compound & space group & functional & result \\
\hline
cubic Laves phase Al2La & #227 & PBEsol & unit cell volume 523.7 Å³; number of atoms in the cell 24 \\
Ga4AsN3 & #215 & PBE & cell volume V 117.4 Å³; number of formula units Z 1; volume per atom 14.68 Å³ \\
NaLaZr2O6 & #121 & PBE & unit-cell volume 274.4 Å³; number of formula units Z 2 \\
AlB2-type VB2 & - & MACE-MPA-0 (machine-learned potential) & unit cell volume (Z = 1) 23.48 Å³; volume per atom 7.827 Å³ \\
PbUO4 & #57 & r2SCAN & unit cell volume 367.7 Å³; number of atoms in the cell 24 \\
LiSr2NI2 & #164 & r2SCAN & unit cell volume 160.7 Å³; number of atoms in the cell 6 \\
SrBiAs & Cmcm & MACE-MPA-0 (machine-learned potential) & unit cell volume (12 atoms) 370.8 Å³ \\
NaLiZn2I6 & #8 & PBEsol & conventional cell volume 679.3 Å³; number of atoms in the cell 20 \\
SrAuZn2Ga & #107 & PBEsol & conventional cell volume 202.5 Å³; number of atoms in the cell 10; volume per atom 20.25 Å³ \\
Co4BeSi8 & #221 & r2SCAN & unit cell volume (13 atoms) 153.0 Å³ \\
Ce3Ta2N6 & #139 & r2SCAN & volume of the unit cell 322.1 Å³; number of atoms in the cell 22; volume per atom 14.64 Å³ \\
CdZn3Se2Te2 & #115 & MACE-MPA-0 (machine-learned potential) & unit-cell volume 226.1 Å³; number of formula units Z 1; volume per atom 28.27 Å³ \\
AgSbSe2 & #156 & PBEsol & conventional cell volume (4 atoms) 115.4 Å³ \\
LiSbSeS & #62 & r2SCAN+rVV10 & volume of the unit cell 376.5 Å³; number of formula units Z 4 \\
Mg3PdGa2Al3 & #189 & PBEsol & unit cell volume 160.1 Å³; number of formula units Z 1; volume per atom 17.79 Å³ \\
V2Mo2C3 & C2/m & r2SCAN & unit cell volume (14 atoms) 148.0 Å³ \\
Al4Si4C7 & #164 & PBE & cell volume V 165.8 Å³; number of formula units Z 1 \\
Ge4SiTe5 & #160 & r2SCAN+rVV10 & conventional cell volume (hexagonal axes) 799.2 Å³; number of formula units Z 3 \\
Ti2NbCu & #225 & r2SCAN & unit cell volume (16 atoms) 248.6 Å³ \\
ScCuPtSn & #216 & PBEsol & unit-cell volume 266.7 Å³; number of atoms in the cell 16 \\
SrTaCu2As3 & #52 & r2SCAN & conventional cell volume 598.6 Å³; number of atoms in the cell 28 \\
CdHfO3 & #63 & BEEF-vdW & unit cell volume 254.6 Å³; number of atoms in the cell 20; volume per atom 12.73 Å³ \\
La2PdGe3 & Pmm2 & r2SCAN & cell volume 139.7 Å³; number of formula units Z 1 \\
CsNaCdO2 & C2/m & r2SCAN & cell volume (Z = 4) 404.4 Å³ \\
Nb2P5 & #11 & r2SCAN & volume of the conventional unit cell 224.4 Å³; number of formula units Z 2 \\
Au4Al7Ga & #215 & SevenNet-l3i5 (machine-learned potential) & cell volume 224.5 Å³; number of atoms in the cell 12; volume per atom 18.71 Å³ \\
TlSiP & #160 & MACE-MPA-0 (machine-learned potential) & cell volume V (hexagonal axes, Z = 6) 451.2 Å³ \\
Ca3AgAl3Ge2 & #189 & r2SCAN & volume of the conventional unit cell 188.7 Å³; number of atoms in the cell 9 \\
W10O29 & P2/m & PET-OMat-S (machine-learned potential) & unit cell volume 1126 Å³; number of formula units Z 2; volume per atom 14.43 Å³ \\
SnGe & #164 & r2SCAN & cell volume V 116.1 Å³; number of atoms in the cell 4 \\
BiCdSbO6 & #149 & r2SCAN & unit cell volume 121.3 Å³; number of formula units Z 1 \\
InAl3Sb4 & #25 & HISS & unit cell volume 241.9 Å³; number of atoms in the cell 8 \\